Computed values

compound & symmetry & method & remark & result \\
\hline
cubic Au2InPr & Fm-3m, cubic & DFT (r2SCAN) & 4f levels left out & convex hull distance ΔE_hull 0.0 meV atom⁻¹; total DOS at the Fermi energy 0.37 per eV per atom; bare Sommerfeld coefficient 3.48 mJ/(mol K²); ρ_calc 11.91 g cm⁻³; heat of formation with spin-orbit effects included -0.741 eV/atom \\
hexagonal AgBaBi & P-6m2, hexagonal & DFT (PBEsol) & - & 298.15 K entropy 155.52 J/(mol K) \\